* alpha-Ga2O3: r²SCAN computed band gap volume deformation potential -11.14 eV, pressure coefficient of the energy gap (dE_g/dp) 47.6 meV per GPa, computed direct-gap volume deformation potential a_V -11.81 eV